Simulation summary

CrCo in Cm was studied in r²SCAN, where its net magnetic moment μ equals 1.20 μB per atom.
LaFeC in P4/nmm was studied in GGA-PBEsol, where its volume per atom equals 16.6 A^3/atom.